Computed values

RbAgS (#129) was studied in GGA-PBEsol, where its ΔH$_f$ equals -0.6 eV per atom.

Mn$_2$TeO$_6$ (#57) was studied in r2SCAN+U, where its net magnetic moment μ equals 0.9 Bohr magnetons per atom.

Within r²SCAN, Li$_4$Sm$_3$HoSe$_8$ (#166) is found to have an energy above hull (E$_{hull}$) of 2 meV/atom and a density of 5.54 g/cm3.

ZrRhIrPt (#47) was studied in r²SCAN, where its density of states at the Fermi energy equals 0.50 per eV per atom.

Mg$_{14}$ZnIn (#123) was studied in r²SCAN, where its rigidity modulus equals 19.8 GPa, its modulus of elasticity equals 51.3 GPa, its ν equals 0.30, its density equals 2.47 g/cm3, its bulk modulus under hydrostatic loading equals 41.7 GPa and its universal anisotropy factor A$_U$ equals 0.96.

Sr$_3$LaAsSe$_3$ (#217) was studied in r2SCAN+rVV10, where its ΔH$_f$ equals -2.2 eV per atom.

Within r2SCAN+rVV10, Ag3Co(NH3)2(CN)6 (C2/c) is found to have a ΔH$_f$ of 0.1 eV per atom.

Zr3CoZn2 (P4/mmm) was studied in r2SCAN+rVV10 (remark: not the ground state; doubtful), where its V/N equals 17 A^3/atom.